Simulation summary

compound	space group	method	remark	result
YScZn	P4/nmm	DFT (PBEsol)	-	cell volume (Z = 2) 134.8 Å³; volume per atom 22.46 Å³
Ga4SbAs3	P3m1	DFT (PBEsol)	-	unit-cell volume 195.0 Å³; number of formula units Z 1
BaMg5Ga2	Immm	DFT (r2SCAN)	-	cell volume 400.5 Å³; number of formula units Z 2; volume per atom 25.03 Å³
GaAl2B2N5	R3m	DFT (PBE)	-	unit cell volume (hexagonal axes, Z = 3) 269.9 Å³
GaCl	R-3m	PBE+D3(BJ)	-	unit cell volume (hexagonal axes, 12 atoms) 298.9 Å³
Mg2NbAg3	P4/mmm	BEEF-vdW	-	unit cell volume (Z = 1) 110.9 Å³
CaTiIrGa	F-43m	hybrid DFT (HSE06)	-	volume of the unit cell 264.0 Å³; number of formula units Z 4
LaAu	Pnma	DFT (r2SCAN)	-	conventional cell volume (Z = 4) 220.9 Å³; volume per atom 27.61 Å³
NiZn2Te3	Imm2	DFT (PBE)	-	volume of the unit cell 328.6 Å³; number of formula units Z 2; volume per atom 27.39 Å³
BiSbS2Te	Cm	rVV10	-	conventional cell volume 574.7 Å³; number of formula units Z 4
Ca2AuGe	Amm2	DFT (PBEsol)	-	cell volume V 193.7 Å³; number of atoms in the cell 8
Th7Co4Ge2Si7	P21/m	DFT (r2SCAN)	-	unit cell volume 825.6 Å³; number of atoms in the cell 40
V5Se8	C2/m	r²SCAN+rVV10	-	conventional cell volume (26 atoms) 517.1 Å³; volume per atom 19.89 Å³
Mn4CoSiB2	C2/m	DFT (r2SCAN)	-	volume of the unit cell 322.6 Å³; number of formula units Z 4
Au2Bi	Fd-3m	DFT-LDA	-	unit cell volume 494.3 Å³; number of formula units Z 8
SbFeO3	R3m	DFT (PBEsol)	not the ground state	unit cell volume (hexagonal axes, Z = 3) 180.4 Å³